Calculated properties

tetragonal ZrGe2 (zirconium digermanide) in I4/mmm, no. 139 / rSCAN / cell volume V: 108.0 Å³ / number of atoms in the cell: 6
hexagonal ordered CaSe0.5Te0.5 in P-6m2, no. 187 / vdW-DF3-opt2 / cell volume V: 141.3 Å³ / number of atoms in the cell: 4
monoclinic As1 Na6 P1 S8 in Pm, no. 6 / PET-OMAD-S (machine-learned potential) / cell volume V: 421.1 Å³ / number of formula units Z: 1
orthorhombic PbSe (lead(II) selenide) in Cmcm, no. 63 / vdW-DF3-opt2 / cell volume V: 228.3 Å³ / number of atoms in the cell: 8
tetragonal Ga1 In1 Na2 Te4 in I-42m, no. 121 / DFT-PBEsol / cell volume V: 568.0 Å³ / number of formula units Z: 2
cubic Cs2HfCl6 (cesium hexachlorohafnate) in Fm-3m, no. 225 / DFT-PBEsol / cell volume V: 1102 Å³ / number of formula units Z: 4
cubic Li2Po (dilithium polonide) in Fm-3m, no. 225 / PBEsol+SOC / cell volume V (12 atoms): 297.7 Å³
monoclinic Cr1 Si4 Ti1 in P2, no. 3 / DFT-r2SCAN / cell volume V: 230.9 Å³ / number of atoms in the cell: 18
wurtzite MgO in P63mc / SevenNet-l3i5 (machine-learned potential) / cell volume V (4 atoms): 48.84 Å³
orthorhombic Mo1 Si2 Ta3 in Fmm2, no. 42 / PET-OMat-S (machine-learned potential) / cell volume V (Z = 4): 380.4 Å³
tetragonal Ag1 Cu1 Ge1 Hg1 Te4 in I-4, no. 82 / DFT-r2SCAN / cell volume V: 486.4 Å³ / number of atoms in the cell: 16
C12H13ClN2O4 in P-1 / r²SCAN+rVV10 / cell volume V: 587.5 Å³ / number of atoms in the cell: 64 / volume per atom: 9.180 Å³